First-principles data

r2SCAN gives Hf2GeSi in P21/m an ε′(633 nm) of 1.3 and an imaginary dielectric function ε_2(633 nm) of 20.
r²SCAN+rVV10 gives NaPbBi in Cmc21 an ε′(633 nm) of 7.1 and an imaginary dielectric function ε_2(633 nm) of 25.